First-principles data

When tetragonal K2InAlSe4 (I-4) is calculated with r²SCAN, the unit cell volume (16 atoms) is 490.6 Å³.
We ran PET-OMAD-S (machine-learned potential) on trigonal Sc2InAlN4 (P3m1) and found that its volume of the unit cell is 108.0 Å³ and its number of formula units Z is 1.
We ran r²SCAN on monoclinic Sr2NbN3 (C2/c) and found that its cell volume is 849.6 Å³, its number of formula units Z is 8 and its volume per atom is 17.70 Å³.
When Cs2CoSe2 (Ibam) is calculated with r²SCAN+rVV10, the unit-cell volume is 685.0 Å³, the number of formula units Z is 4 and the volume per atom is 34.25 Å³.
When orthorhombic ReCr5 (Cmmm) is calculated with LDA, the cell volume (12 atoms) is 138.1 Å³.
We ran SCAN+rVV10 on cubic BaPt4In (F-43m) and found that its unit cell volume is 455.7 Å³, its number of atoms in the cell is 24 and its volume per atom is 18.99 Å³.
We ran LDA on BP (Fmm2) and found that its unit cell volume is 127.2 Å³ and its number of atoms in the cell is 8.
We ran r²SCAN+rVV10 on triclinic C20H14O2 (P-1) and found that its cell volume V is 643.0 Å³ and its number of atoms in the cell is 72.
We ran HISS on tetragonal ordered Ba0.5Ca0.5Te (P4/mmm) and found that its cell volume (4 atoms) is 154.7 Å³.
When cubic Mg2NiIr (Fm-3m) is calculated with vdW-DF2, the cell volume is 247.0 Å³, the number of atoms in the cell is 16 and the volume per atom is 15.44 Å³.
When triclinic Mn5W(PO4)6 (P1) is calculated with r²SCAN+U, the volume of the unit cell (Z = 1) is 456.5 Å³ and the volume per atom is 12.68 Å³.
We ran r²SCAN+rVV10 on tetragonal tantalum oxytrifluoride (I4/m) and found that its unit-cell volume is 527.2 Å³, its number of atoms in the cell is 40 and its volume per atom is 13.18 Å³.
We ran PET-OMAD-S (machine-learned potential) on Hf3C2N (I4/mmm) and found that its cell volume is 143.4 Å³ and its number of formula units Z is 2.
When orthorhombic Ru3Al2Si (Cmmm) is calculated with r²SCAN, the cell volume is 154.6 Å³ and the number of atoms in the cell is 12.
When SrScCu10 (P6/mmm) is calculated with PBE, the unit cell volume (12 atoms) is 182.4 Å³.
We ran r²SCAN+rVV10 on beta-indium monoselenide and found that its volume of the conventional unit cell is 236.6 Å³ and its number of atoms in the cell is 8.
When Cu2InAlO4 (P-31m) is calculated with PBE, the unit-cell volume is 291.8 Å³ and the number of formula units Z is 3.
We ran WC on tetragonal Ba2InO3F (P4/nmm) and found that its volume of the conventional unit cell (Z = 2) is 240.6 Å³.
We ran MS2 on AcAgOSe (P4/nmm) and found that its cell volume V is 165.5 Å³, its number of atoms in the cell is 8 and its volume per atom is 20.69 Å³.
When monoclinic Ru2N2F3 (C2/c) is calculated with r²SCAN+rVV10, the unit cell volume (28 atoms) is 308.3 Å³.
When monoclinic In3Ga3S2Se4 (Cm) is calculated with r²SCAN+D3(BJ), the unit cell volume (Z = 2) is 627.4 Å³.
We ran PBEsol on orthorhombic VSnS4 (Imma) and found that its unit cell volume (Z = 4) is 498.3 Å³.
We ran PBEsol on O3-LiMoO2 and found that its conventional cell volume (hexagonal axes, 12 atoms) is 105.6 Å³.
When orthorhombic Ba2CoO3 (Immm) is calculated with r²SCAN+rVV10, the volume of the conventional unit cell is 205.4 Å³ and the number of formula units Z is 2.